DFT results

La2IrSn4 (Amm2) / r2SCAN / cell volume (Z = 2) 380.4 Å³
SrCa3Te2S2 (Cmmm) / PET-MAD-S 1.6 (machine-learned potential) / conventional cell volume 464.5 Å³ / number of formula units Z 2 / volume per atom 29.03 Å³
hexagonal GdPdSn (P-62m, No. 189) / PET-OMat-S (machine-learned potential) / unit cell volume (Z = 3) 203.3 Å³
hexagonal Sc<sub>2</sub>SbS (P-6m2, No. 187) / PBEsol / cell volume V 84.24 Å³ / number of atoms in the cell 4 / volume per atom 21.06 Å³
Sc2O (P-3m1) / PBEsol / unit cell volume (3 atoms) 45.54 Å³
AlTa2W8 (C2/m) / HISS / volume of the conventional unit cell (22 atoms) 352.2 Å³ / volume per atom 16.01 Å³
orthorhombic Bi<sub>3</sub>InSe<sub>6</sub> (Cmc2<sub>1</sub>, No. 36) / r2SCAN+rVV10 / conventional cell volume 1141 Å³ / number of atoms in the cell 40 / volume per atom 28.53 Å³
orthorhombic TaV<sub>2</sub>Mn (Immm, No. 71) / HSE06 / unit cell volume (Z = 2) 108.9 Å³ / volume per atom 13.61 Å³
Cu2CdSiSe2S2 (C2) / r2SCAN / unit-cell volume 330.6 Å³ / number of atoms in the cell 16
La2BeO4 (Pnma) / HSE06 / cell volume (28 atoms) 427.0 Å³ / volume per atom 15.25 Å³
monoclinic ScCmCl<sub>6</sub> (C2, No. 5) / r2SCAN+rVV10 / unit cell volume 457.6 Å³ / number of atoms in the cell 16 / volume per atom 28.60 Å³
wurtzite zinc telluride (P6<sub>3</sub>mc, No. 186) / r2SCAN / cell volume V (4 atoms) 114.3 Å³ / volume per atom 28.59 Å³
tetragonal Sn<sub>2</sub>Pb<sub>3</sub>Se<sub>4</sub>Te (I4mm, No. 107) / LDA / cell volume V 559.2 Å³ / number of formula units Z 2
monoclinic Pt<sub>2</sub>SSe<sub>3</sub> (Cm, No. 8) / rVV10 / volume of the conventional unit cell (12 atoms) 254.0 Å³ / volume per atom 21.16 Å³
hexagonal Ti<sub>2</sub>S (P6<sub>3</sub>/mmc, No. 194) / optB86b-vdW / unit-cell volume (6 atoms) 95.03 Å³
Si2GeN4 (P21/m) / MACE-MPA-0 (machine-learned potential) / volume of the conventional unit cell 157.5 Å³ / number of atoms in the cell 14